CuNbF6 (P312) by r2SCAN, for its lowest face -> surface IP 5.61 eV